## GdTlNa2O4 (space group Fmmm)
r²SCAN results
net moment: 0.00 μB/formula unit

## W3Ta (space group P4/mmm)
GGA-PBEsol results
net moment: 0.00 μB/formula unit

## L12 Pd3Fe (space group Pm-3m)
TM results
net moment: 4.36 μB/formula unit

## lanthanum orthophosphate (space group I-42m)
r²SCAN results
net moment: 0.00 μB/formula unit

## BeMnHfSc (space group F-43m)
r²SCAN results
net moment: 2.38 μB/formula unit

## CuBaNaK7 (space group P-3m1)
r²SCAN results
net moment: 0.00 μB/formula unit

## Co2Sr3O5Br2 (space group Imm2)
r2SCAN+U+rVV10 results
net moment: 0.00 μB/formula unit

## V7O13 (space group P-1)
r2SCAN+U results
net moment: 9.0 μB/formula unit